Compound & Symmetry & Method & Result \\
\hline
Na2Se2 & P-62m & DFT-HSE06 & calculated direct band gap 1.88 eV; calculated band gap with SOC 0.67 eV; calculated spin-orbit-corrected direct band-gap energy 1.76 eV \\
CuY$_5$Se$_4$ & C2/m & DFT-r2SCAN & ΔE$_f$ -1.7 eV per atom \\
Zn$_{14}$AgZr & Amm2 & DFT-r2SCAN & L* value 87; a* (CIELAB colour) 0.00; CIELAB b* -1; colour coordinate C* (CIELAB) 1 \\
hexagonal WN(10$\bar{1}$0)/orthorhombic LaYO$_3$(100) & - & r²SCAN+rVV10 & shortest distance across the interface 1.93 angstrom; interface dipole 1.75 eV \\